Crystal, Space group, System, Method, me* [m₀], lab value
TbMgInCl6, #163, -, r2SCAN+rVV10, 2.40, -
BNH2Br2, Cmc21, -, r2SCAN+rVV10, 0.89, -
NbSe2Cl2, #2, "isolated sheet, N = 2 layers", BEEF-vdW, 2.18, -
C4H10N2S4, #14, under +4.5% shear between [010] and [001], HSE06+D3(BJ), 1.24, -
Rb3(B12H12)At, R-3m, -, r2SCAN, 0.41, -
Sr2PdHfO6, #14, -, r2SCAN, 0.54, -
silica, #63, -, r2SCAN, 0.62, "SiO2 (amorphous): electron mass = 0.5 m_e (film, tunnelling effective mass, thermally grown thin oxide, Fowler-Nordheim tunnelling)"
Rb3Sr2RhO6, #12, -, r2SCAN, 4.70, -
Na2SrMg(PO4)2, #14, -, r2SCAN, 0.48, -
SrSbVO5, #2, -, LDA, 2.28, -
Na3LaP2, #164, -, r2SCAN, 0.77, -
Nb2MoO8, #8, -, PBEsol, 1.06, -